DFT results

Within GGA-PBEsol, CaScS$_2$ (space group R$\bar{3}$m) is found to have a volume of the unit cell (hexagonal axes) of 230.9 Å³, a number of atoms in the cell of 12 and a volume per atom of 19.24 Å³. LaNi12B6 (space group Cmc21) was studied in revPBE, where its volume of the unit cell equals 804.8 Å³ and its number of formula units Z equals 4. Within PET-OMat-S (machine-learned potential), BaSn$_2$Te$_3$ (space group P$\bar{3}$m1) is found to have a volume of the unit cell of 220.7 Å³, a number of atoms in the cell of 6 and a volume per atom of 36.79 Å³. CdPbS$_2$ (space group R3m) was studied in HSE06, where its volume of the unit cell (hexagonal axes, Z = 6) equals 719.3 Å³. RuRhCo$_4$ (space group C2/m) was studied in GGA-PBEsol, where its volume of the unit cell equals 150.3 Å³ and its number of atoms in the cell equals 12. Within EAM (force field), TaMo$_5$Pt$_{10}$ (space group Immm) is found to have a volume of the unit cell of 499.4 Å³ and a number of formula units Z of 2. Within LDA, LiCu$_2$P$_2$ (space group I4/mmm) is found to have a volume of the unit cell of 135.8 Å³ and a number of atoms in the cell of 10. MgZn$_4$STe$_4$ (space group I$\bar{4}$) was studied in AM05, where its volume of the unit cell equals 555.4 Å³ and its number of formula units Z equals 2. PbO (space group Cmcm) was studied in r2SCAN+rVV10, where its volume of the unit cell (Z = 4) equals 152.9 Å³ and its volume per atom equals 19.11 Å³. cubic NbC was studied in LDA, where its volume of the unit cell equals 87.45 Å³ and its number of formula units Z equals 4. Within r²SCAN, Ni (space group Fm$\bar{3}$m) is found to have a volume of the unit cell of 42.06 Å³ and a number of atoms in the cell of 4. La$_3$Li$_2$Sn$_2$ (space group Immm) was studied in PET-MAD-S 1.6 (machine-learned potential), where its volume of the unit cell (14 atoms) equals 405.0 Å³ and its volume per atom equals 28.93 Å³. Within r2SCAN+rVV10, ordered Mg$_{0.5}$Hg$_{0.5}$Se (space group P$\bar{4}$m2) is found to have a volume of the unit cell (4 atoms) of 109.8 Å³ and a volume per atom of 27.44 Å³. Within r2SCAN+rVV10, half-Heusler LiMgBi (space group F$\bar{4}$3m) is found to have a volume of the unit cell of 307.8 Å³ and a number of formula units Z of 4. GaNi$_3$ (space group Pm$\bar{3}$m) was studied in LDA, where its volume of the unit cell (4 atoms) equals 42.72 Å³. AlB3N2P2 (space group Cm) was studied in GGA-PBEsol, where its volume of the unit cell (Z = 2) equals 160.2 Å³. La$_4$Ag$_2$O (space group I4/mmm) was studied in GGA-PBEsol, where its volume of the unit cell (14 atoms) equals 369.6 Å³. Within HSE06, MgRh$_2$Al (space group P4/mmm) is found to have a volume of the unit cell (Z = 1) of 55.24 Å³ and a volume per atom of 13.81 Å³. Ti$_4$MoIr$_5$ (space group P4/mmm) was studied in r²SCAN, where its volume of the unit cell equals 148.4 Å³, its number of formula units Z equals 1 and its volume per atom equals 14.84 Å³. Within GGA-PBEsol, LiScS$_2$ (space group P$\bar{3}$m1) is found to have a volume of the unit cell (4 atoms) of 69.67 Å³. Hf$_5$RuRh$_4$ (space group P4/mmm) was studied in GGA-PBEsol, where its volume of the unit cell (10 atoms) equals 168.0 Å³. Ba2Sc2O5 (space group P4/mmm) was studied in SCAN+rVV10, where its volume of the unit cell (Z = 1) equals 140.2 Å³. Sn2SSe3 (space group Cm) was studied in PBE+D3(BJ), where its volume of the unit cell (12 atoms) equals 298.2 Å³. Within GGA-PBEsol, NaOsO$_3$ (space group R$\bar{3}$c) is found to have a volume of the unit cell (hexagonal axes, 30 atoms) of 325.0 Å³.